According to r2SCAN, Rb2K2ZrPo4 (P21/c) has a cell volume V of 1705 Å³ and a number of formula units Z of 4.

At the PBEsol level, Ag2MgGeS2Se2 (#42) shows a unit cell volume (32 atoms) of 750.9 Å³.

According to MS2, KBH4 (P42/nmc) has a volume of the unit cell of 143.5 Å³ and a number of formula units Z of 2.

At the r2SCAN level, Pu2Ti2O5S2 (I4/mmm) shows a unit-cell volume (Z = 2) of 337.0 Å³.